| Crystal | Symmetry | Functional | Result |
|---|---|---|---|
| InTe | I4/mcm | DFT-r2SCAN | cell volume V 533.4 Å³; number of atoms in the cell 16; volume per atom 33.34 Å³ |
| Ni3Ru4 | I4/mmm | MACE-MPA-0 (machine-learned potential) | unit-cell volume (14 atoms) 179.6 Å³; volume per atom 12.83 Å³ |
| PtY | Pm-3m | DFT-PBE | cell volume V (2 atoms) 42.88 Å³ |
| D03 W3Ta | - | PET-MAD-S 1.6 (machine-learned potential) | volume of the unit cell 261.9 Å³; number of formula units Z 4 |
| CsCoRhF6 | Imma | r²SCAN+U | unit-cell volume (Z = 4) 572.0 Å³ |
| SrClI | C2/m | r²SCAN+rVV10 | unit cell volume (12 atoms) 433.7 Å³ |
| Ti2ZrCaO7 | P-1 | r²SCAN+rVV10 | conventional cell volume (Z = 4) 503.4 Å³; volume per atom 11.44 Å³ |
| ordered Si0.25Ge0.75O2 | P2 | DFT-r2SCAN | conventional cell volume (12 atoms) 105.3 Å³ |
| LaNi2Au3Sb4 | Pc | r²SCAN+rVV10 | volume of the conventional unit cell 1688 Å³; number of atoms in the cell 80 |
| SnMgPbTe3 | Imm2 | DFT-PBEsol | unit cell volume (12 atoms) 363.3 Å³ |
| Zr3ScN4 | Pm-3m | OFR2 | unit-cell volume 94.07 Å³; number of atoms in the cell 8 |
| InMgGd | P6_3/mmc | DFT-r2SCAN | volume of the unit cell 152.9 Å³; number of atoms in the cell 6 |
| Ga4La5 | C2/m | DFT-PBEsol | volume of the unit cell (18 atoms) 482.9 Å³ |
| CsSbSe2 | P2_1/c | rev-vdW-DF2 | unit cell volume 566.4 Å³; number of atoms in the cell 16; volume per atom 35.40 Å³ |
| MoSi2O6 | C2/c | PET-MAD-S 1.6 (machine-learned potential) | volume of the unit cell 408.7 Å³; number of atoms in the cell 36 |
| sylvanite (AuAgTe4) | - | r²SCAN+rVV10 | volume of the conventional unit cell 340.3 Å³; number of atoms in the cell 12; volume per atom 28.36 Å³ |
| CdZnPt8Mg6 | Cmmm | DFT-r2SCAN | unit-cell volume (32 atoms) 495.9 Å³; volume per atom 15.50 Å³ |
| Y5SnSe4 | I4/m | SevenNet-0 (machine-learned potential) | cell volume V 511.9 Å³; number of formula units Z 2 |
| BeP2N4 | R-3 | r²SCAN+rVV10 | volume of the unit cell (hexagonal axes) 1162 Å³; number of formula units Z 18 |
| BiZr2La2Sb | Fmm2 | SG4 | cell volume V 663.5 Å³; number of formula units Z 4; volume per atom 27.65 Å³ |
| Zr2CrSi2 | C2/m | DFT-r2SCAN | cell volume V 341.2 Å³; number of atoms in the cell 20; volume per atom 17.06 Å³ |
| Li5In2Al3S10 | C2 | DFT-r2SCAN | conventional cell volume 836.0 Å³; number of atoms in the cell 40; volume per atom 20.90 Å³ |
| La2SbS | P-3m1 | r²SCAN+rVV10 | volume of the conventional unit cell (12 atoms) 357.2 Å³ |
| AgAsF4 | Pmn21 | DFT-PBEsol | unit cell volume 153.7 Å³; number of atoms in the cell 12; volume per atom 12.81 Å³ |
| GaB2NSb2 | P3m1 | rMS-RPBEl | volume of the unit cell (Z = 1) 99.70 Å³ |
| Li6PO5Cl | F-43m | DFT-HSE06 | volume of the unit cell (Z = 4) 553.8 Å³ |
| NbVW2O10 | C2 | DFT-PBEsol | cell volume 331.4 Å³; number of atoms in the cell 28 |
| L12 yttrium trialuminide | - | AM05 | unit-cell volume (Z = 1) 74.91 Å³ |
| MoNbCN | R3m | DFT-PBEsol | volume of the conventional unit cell (hexagonal axes, 12 atoms) 127.0 Å³ |
| LaBa5O6 | C2/m | DFT-r2SCAN | volume of the unit cell (24 atoms) 489.4 Å³ |
| AlZnMgCuTe4 | I-4 | PBEsol+U | unit cell volume 457.6 Å³; number of atoms in the cell 16; volume per atom 28.60 Å³ |
| ZnBe3Se4 | P-43m | PET-OMat-S (machine-learned potential) | volume of the unit cell 150.9 Å³; number of atoms in the cell 8 |